First-principles data

Calculations on orthorhombic LiMnF3 (space group Pccn, no. 56) with DFT (r2SCAN) (remark: another spin order may be lower) yield a total magnetization per formula unit of 5.0 μ_B.
With revPBE+D3, we obtain for hexagonal Yb2Ni12P7 (space group P-6, no. 174) a net magnetic moment of 0.00 μB per formula unit.
With DFT (r2SCAN), we obtain for monoclinic V2SiSe5 (space group P2_1/m, no. 11) a total spin moment of 4.0 μB per formula unit.
Calculations on monoclinic Ca3Mg5F16 (space group P2/c, no. 13) with r2SCAN+rVV10 yield a total spin moment per formula unit of 0.00 μB.
With r2SCAN+U, we obtain for hexagonal TlVBr3 (space group P6_3/mmc, no. 194) a magnetic moment of 0.00 μB per formula unit.
Calculations on rhombohedral Mg2Ni5O4F6 (space group R-3m, no. 166) with r2SCAN+U (remark: the magnetic order is undecided) yield a magnetic moment of 2.00 μB per formula unit.
With r2SCAN+U, we obtain for rhombohedral TlCr(PO4)2 (space group R-3, no. 148) a magnetic moment per formula unit of 1.00 μB.
Calculations on tetragonal Nb2MoCo (space group P4/mmm, no. 123) with DFT (PBEsol) yield a total spin moment of 0.60 μB per formula unit.
With SCAN, we obtain for perovskite KCuF3 (space group I4/mcm) (remark: in its own antiferromagnetic order) a net magnetic moment of 0.00 μB/formula unit.
With DFT (r2SCAN), we obtain for tetragonal Sr23HgSi8O40 (space group P4, no. 75) a magnetic moment per formula unit of 0.00 μB.
Calculations on CuTaS2 (space group P63/mmc) with DFT (r2SCAN) yield a net moment per formula unit of 0.00 μB.
With hybrid DFT (HSE06), we obtain for Eu3HgSTe3 (space group R3m) (remark: another spin order may be lower) a total magnetic moment of 21.00 μB per formula unit.
Calculations on tetragonal CoCrZrO5 (space group P4/nmm, no. 129) with r2SCAN+U yield a magnetic moment of 0.00 μB per formula unit.
Calculations on trigonal V3MnFe2 (space group P-3m1, no. 164) with DFT (r2SCAN) yield a total magnetic moment per formula unit of 1.88 μB.
With r2SCAN+rVV10, we obtain for monoclinic FeGeTe3 (space group P2_1/m, no. 11) a total magnetic moment per formula unit of 0.00 μB.
With DFT-LDA, we obtain for alpha-chromic oxide (remark: not the ground state) a magnetic moment of 6.0 μB per formula unit.
With r2SCAN+D3(BJ), we obtain for tetragonal AgCuAsO4 (space group I-4, no. 82) (remark: other calculations of this phase find no net moment) a net moment per formula unit of 1.00 μB.
With PBEsol+SOC, we obtain for monoclinic CsVI6 (space group C2/m, no. 12) (remark: another spin order may be lower) a total spin moment of 1.00 μB per formula unit.
Calculations on cubic HfZrFeRh (space group F-43m, no. 216) with DFT (r2SCAN) yield a magnetic moment per formula unit of 1.06 μB.
With hybrid DFT (HSE06), we obtain for Eu3Sb4S9 (space group Pnma) a total spin moment of 21.00 μB per formula unit.
Calculations on tetragonal Nb2MnPd9 (space group P4/mmm, no. 123) with DFT-LDA (remark: other calculations of this phase find no net moment) yield a net magnetic moment of 4.99 μB/formula unit.
Calculations on MnCoVO4 (space group C2/m) with PBE+U (remark: another spin order may be lower) yield a total magnetic moment per formula unit of 2.00 μB.
Calculations on tetragonal Ga4GeSb2Se (space group I-42m, no. 121) with DFT (r2SCAN) yield a net magnetisation of 0.00 μB per formula unit.
With r2SCAN+rVV10, we obtain for rhombohedral indium monoantimonide (space group R-3m, no. 166) a total magnetization per formula unit of 0.00 μ_B.
With DFT (r2SCAN), we obtain for BaCuTe2 (space group P21/c) a magnetic moment of 0.00 μB per formula unit.
Calculations on monoclinic Li5NpS6 (space group C2/m, no. 12) with DFT (r2SCAN) yield a total spin moment of 0.00 μB per formula unit.
Calculations on ScHf10N12 (space group R3m) with DFT (r2SCAN) yield a total magnetic moment of 0.00 μB per formula unit.
With PBE+D3, we obtain for CeNi2Al3 (space group P6/mmm) a magnetic moment of 0.00 μB/formula unit.
Calculations on trigonal Ti2Tl2C (space group P-3m1, no. 164) with DFT (r2SCAN) yield a total magnetic moment of 0.00 μB per formula unit.
Calculations on cubic CsBaAu3 (space group Pm-3m, no. 221) with r2SCAN+rVV10 yield a net magnetic moment of 0.00 μB/formula unit.
Calculations on monoclinic BaCoO2 (space group P2_1/c, no. 14) with r2SCAN+U yield a net moment per formula unit of 0.00 μB.
Calculations on orthorhombic Re2Si (space group Cmcm, no. 63) with DFT (r2SCAN) yield a magnetic moment of 0.00 μB per formula unit.